First-principles data

KCe₂Cl₄F₃ [Cmmm, #65] was studied in HSE, where its sizes of the largest moments within atomic spheres (Ce) equals 0.94 μB.

Within HSE, CoPd₂S₂ [Ibam, #72] is found to have a sizes of the largest moments within atomic spheres (Co) of 1.79 μB.